Simulation summary

## YIrIn (P-62m)
r2SCAN results
shear modulus: 38.7 GPa
tensile modulus: 105 GPa
negative ratio of transverse to axial strain: 0.35
crystal density: 10.3 g/cm³
bulk modulus under hydrostatic loading: 119 GPa
universal anisotropy index A^U: 0.26

## SrNpBr$_6$ (R-3)
HSE06 results
calculated bandgap: 2.9 eV

## BaMg(SeO$_4$)$_2$ (R-3), electron carriers
r2SCAN + SOC results
S (900 K, doping 1e+18 cm⁻³): -563 μV K⁻¹
S (900 K, doping 1e+19 cm⁻³): -366 μV K⁻¹
S (900 K, doping 1e+20 cm⁻³): -180 μV K⁻¹

## La$_8$RuRh$_3$ (C222)
r2SCAN results
density of states at the Fermi level: 0.82 per eV per atom

## Lu2Rh3Al9 (Cmcm)
r2SCAN results
volume per atom: 16 Å^3/atom

## ordered Ta$_{1.8}$Nb$_{0.2}$O$_5$ (I-4)
r2SCAN results
remark: signs depend on the cell's orientation
piezoelectric coefficient d$_{14}$: -0.2 pC/N
piezoelectric coefficient d$_{15}$: -1.7 pC/N
piezoelectric coefficient d$_{31}$: -0.6 pC/N
piezoelectric coefficient d$_{36}$: -1.5 pC/N

## BaMg$_{10}$Ag$_2$ (Fmmm)
r2SCAN results
shear modulus: 16 GPa
tensile modulus: 42 GPa

## SrCa$_7$Mn$_7$TiO$_{21}$ (P1)
HSE06 results
calculated E$_g$ (one spin channel): 3.01 eV

## YAuTe$_2$ (Amm2)
r2SCAN+rVV10 results
ħω_p: 4.90 eV
Fermi-surface rms average of v$_F$: 11.9 ×10⁵ m/s
resistivity–mean free path product (ρλ): 24.5 ×10⁻¹⁶ Ω m²
plasma frequency along the direction where it is lowest: 0.33 eV
ω$_p$,max: 6.10 eV
ρλ product along the best axis: 15.6 ×10⁻¹⁶ Ω m²

## Sc$_2$Nb$_3$Ge$_4$ (Pnma), Sc 2p, reference: scandium, in space group 194
r2SCAN results
Fermi-level-referenced binding energy (BE): 398.66 eV
shift in binding energy: 0.36 eV
initial-state term of the binding energy shift ΔE$_B$: 0.08 eV
final-state contribution to the core-level shift: 0.28 eV

## SrAgZn (Imm2)
r2SCAN results
stiffness matrix element C$_{11}$: 75.4 GPa
stiffness matrix element C$_{12}$: 26.9 GPa
stiffness matrix element C$_{13}$: 43.2 GPa
stiffness matrix element C$_{22}$: 50.8 GPa
stiffness matrix element C$_{23}$: 23.3 GPa
stiffness matrix element C$_{33}$: 61.7 GPa

## Pt$_5$Ag (Cmmm)
r2SCAN results
formation energy per atom: 0.0 eV/atom

## Tb2SiCl2 (P-3m1), Tb vacancy
r2SCAN+rVV10 with HSE06 band edges results
remark: 4f levels left out
E(+3/+2) - E$_{VBM}$: 0.02 eV
E$_{CBM}$ - E(+3/+2): 0.17 eV
E(+2/+1) - E$_{VBM}$: 0.16 eV
E$_{CBM}$ - E(+2/+1): 0.03 eV
E(+1/0) - E$_{VBM}$: 0.18 eV
E$_{CBM}$ - E(+1/0): 0.01 eV

## BaLa4Au5 (P4/mmm)
r2SCAN results
R at λ = 450 nm: 41 %
R at λ = 550 nm: 65 %
R at λ = 633 nm: 60 %
R at λ = 650 nm: 58 %

## SrLa3NiCoO8 (Pm)
r2SCAN+U results
valence-band separation E$_{v1}$ − E$_{v2}$ within the VBM spin channel: 0.31 eV

## LiCuMgCrO$_4$ (P2/m)
r2SCAN+U results
highest magnetic moment on any atom: 2.43 μ_B
μ$_{0M}$: 0.00 T
ferromagnetic stabilization energy relative to the lowest competing magnetic order: -29 meV per magnetic atom

## Co$_3$PtSe$_8$ (C2/m)
r2SCAN+rVV10 results
average partial charge on cobalt by Bader partitioning: 0.54 e
average partial charge on platinum by Bader partitioning: 0.12 e
average partial charge on selenium by Bader partitioning: -0.22 e

## TlPdTeO$_6$ (P-31c)
r2SCAN results
ε$_2$^inter(3 eV): 3.5
ε$_2$^inter(5 eV): 4.9

## Pt$_9$ZnGa$_2$ (P4/mmm)
r2SCAN results
shear modulus: 81.1 GPa
tensile modulus: 219 GPa
negative ratio of transverse to axial strain: 0.35
crystal density: 18.2 g/cm³
bulk modulus under hydrostatic loading: 239 GPa
universal anisotropy index A^U: 0.38

## CaFeGe$_2$O$_6$ (P2$_1$/c)
r2SCAN+U results
calculated minimum direct band gap: 1.79 eV

## RbCdIrBr$_6$ (P312)
TM results
remark: doubtful
hole effective mass m$_h$* harmonically averaged over directions: 2.525 m_e

## NaBaAgSnSe$_4$(100) slab (I-4), t$_{film}$ = 11.1 Å
HSE06 results
calculated bandgap: 2.3 eV

## I4/mmm Pt$_2$Si(101)/P4$_2$/nmc ZrO$_2$(001) interface
r2SCAN+rVV10 with HSE06 band edges results
remark: this method failed a lab check: a barrier's change between two metals on one substrate
E$_c$ − E$_F$ at the interface: 1.15 eV
E$_F$ − E$_v$ at the interface: 4.54 eV

## CsH$_2$N(010) slab (P2$_1$/m), t$_{film}$ = 10.4 Å
SCAN results
surface electron affinity (EA): 0.9 eV

## V2Ru (Cmcm)
r2SCAN results
unscreened free-carrier plasma energy ħω_p: 5.02 eV
lowest principal unscreened plasma frequency: 4.88 eV
lowest plasmon frequency: 10.63 eV
solar-weighted absorptance of an optically thick sample: 36 %
daylight transmittance of a 10 nm film: 10 %
hyperbolic spectral bandwidth Δ(ħω): 0.00 eV

## HfZrBi (I4mm)
r2SCAN results
DOS within ~0.2 eV of E$_F$: 0.879 states/eV per atom
avg. Fermi velocity v$_F$: 2.801 10⁵ m/s

## Ca4AsS2Br (I4/mmm)
r2SCAN+rVV10 results
formation energy relative to the convex hull: 42 meV/atom
cohesive energy of the solid: 4.55 eV/atom
crystal density: 3.18 g/cm³

## V$_2$MnCo$_9$ (P4/mmm)
r2SCAN results
ρλ product along the least favorable axis: 20.1 ×10⁻¹⁶ Ω m²
spin polarization of the current: -25 %

## Mg$_3$Pd$_2$PtZn$_3$ (P-62m)
r2SCAN results
average partial charge on magnesium by Bader partitioning: 1.57 e
average partial charge on palladium by Bader partitioning: -1.14 e
average partial charge on platinum by Bader partitioning: -2.11 e
average partial charge on zinc by Bader partitioning: -0.11 e

## Sr$_3$GeAs$_4$ (Pnma)
r2SCAN+rVV10 results
volume per atom: 27 Å^3/atom

## NaNpSn$_2$I$_8$ (P2/m)
r2SCAN+U results
μ$_{0M}$: 0.090 T

## InGaTe3 (Cc)
r2SCAN + SOC results
remark: The undoped crystal's own electrons and holes change the coefficient by 10 μV/K or more up to 10¹⁸ per cm³ at 900 K, and the second set's often at heavier doping and lower temperature too. Those values hang on the gap, and on giving electrons and holes the same relaxation time. r2SCAN usually makes a gap too narrow. HSE06 gives these bands a gap of 1.18 eV
undoped conductivity σ divided by scattering time τ at 600 K: 0.0017 ×10¹⁸ per Ω m s
undoped conductivity σ divided by scattering time τ at 900 K: 0.048 ×10¹⁸ per Ω m s